Q: What does DFT-r2SCAN give for intermetallic NbNi₄Ir [No. 216]?
A: The energy above hull is 5 meV/atom, the cohesive energy is 5.65 eV/atom, the states at Fermi level is 0.55 per eV per atom, the unenhanced Sommerfeld coefficient is 7.80 mJ/(mol K²), the density is 11.97 g/cm³ and the formation energy with spin-orbit coupling is -0.288 eV/atom.